{"compound": "Zr2SrBaO6", "space_group": "P4/mmm, no. 123", "method": "PET-OMat-S (machine-learned potential)", "unit cell volume [Å³]": 148.6, "number of formula units Z": 1, "volume per atom [Å³]": 14.86}